O19 Sr8 V6 (space group No. 5); r2SCAN+U; C46: -2.3 GPa
C14H18O3 (space group P1); r2SCAN+rVV10; C24: -0.4 GPa; C25: 1.9 GPa; C26: -0.2 GPa; C34: -0.2 GPa; C35: 0.1 GPa; C36: 0.8 GPa
Sc4RuIn3 (space group P4/mmm); r2SCAN meta-GGA; C11: 145 GPa; C12: 49.1 GPa; C13: 75.7 GPa; C33: 84.1 GPa; C44: 66.1 GPa; C66: 56.6 GPa
Bi2Sn3S8 (space group C2/m); r2SCAN+rVV10; C46: 7.0 GPa
C₁₁H₁₁ClN₂Sn (space group No. 2); r2SCAN+rVV10; C44: 11.2 GPa; C55: 3.8 GPa; C66: 5.0 GPa; C14: 1.1 GPa; C15: -0.3 GPa; C16: 0.7 GPa
Bi1 F7 Si1 (space group No. 4); r2SCAN meta-GGA; C46: 0.4 GPa
Cr1 Na1 P2 S6 (space group No. 14); r2SCAN meta-GGA; C46: -1.1 GPa
Au1 In1 Mg3 (space group No. 221); r2SCAN meta-GGA; C11: 74.5 GPa; C12: 54.8 GPa; C44: 38.4 GPa
As3 La6 P2 Sb1 (space group No. 12); r2SCAN+rVV10; C46: -8.4 GPa
Mg1 O15 V6 (space group No. 1); r2SCAN+U; C46: -2.3 GPa; C56: -10.0 GPa
Mg6PtAg5 (space group Cmmm); r2SCAN meta-GGA; C44: 56.9 GPa; C55: 56.3 GPa; C66: 13.7 GPa
Ca2 Pd2 Sn3 (space group No. 12); r2SCAN meta-GGA; C46: -1.1 GPa
Tl3V5O14 (space group P31m); r2SCAN meta-GGA; C11: 140 GPa; C12: 75.1 GPa; C13: 25.5 GPa; C33: 25.7 GPa; C44: 16.0 GPa; C15: 0.8 GPa
ScMgAg2 (space group Fm-3m); r2SCAN meta-GGA; C11: 105 GPa; C12: 69.0 GPa; C44: 47.5 GPa
monazite europium(III) phosphate; r2SCAN meta-GGA; C46: -12.9 GPa
ordered PdIn₀.₂₅Al₀.₇₅ (space group No. 146); r2SCAN meta-GGA; C11: 225 GPa; C12: 114 GPa; C13: 117 GPa; C33: 228 GPa; C44: 62.0 GPa; C14: 0.5 GPa
CrOBr (chromium oxide bromide) (space group No. 59); r2SCAN+U+rVV10; C11: 176 GPa; C12: 32.4 GPa; C13: 16.3 GPa; C22: 246 GPa; C23: 11.7 GPa; C33: 38.3 GPa
Au3 Pt2 Sr1 (space group No. 191); r2SCAN meta-GGA; C11: 168 GPa; C12: 92.4 GPa; C13: 105 GPa; C33: 245 GPa; C44: 49.0 GPa
Nb1 Ru1 Zr2 (space group No. 123); r2SCAN meta-GGA; C11: 254 GPa; C12: 118 GPa; C13: 105 GPa; C33: 195 GPa; C44: 68.0 GPa; C66: 45.0 GPa
Pd2 Sc1 Sn2 (space group No. 59); r2SCAN meta-GGA; C11: 168 GPa; C12: 70.1 GPa; C13: 91.1 GPa; C22: 170 GPa; C23: 74.4 GPa; C33: 156 GPa
cubic double perovskite Sr₂MgTeO₆; r2SCAN meta-GGA; C11: 247 GPa; C12: 80.5 GPa; C44: 101 GPa
Ca2 P1 Pd3 (space group No. 166); r2SCAN meta-GGA; C11: 167 GPa; C12: 71.9 GPa; C13: 68.3 GPa; C33: 164 GPa; C44: 19.4 GPa; C14: -0.9 GPa
Fe1 Mn2 O6 W1 (space group No. 1); r2SCAN+U; C44: 44.4 GPa; C55: 52.8 GPa; C66: 61.1 GPa; C14: 3.3 GPa; C15: 12.0 GPa; C16: -1.1 GPa
In5 Mg6 Sn1 (space group No. 71); r2SCAN meta-GGA; C11: 76.4 GPa; C12: 29.6 GPa; C13: 33.8 GPa; C22: 85.4 GPa; C23: 31.9 GPa; C33: 72.9 GPa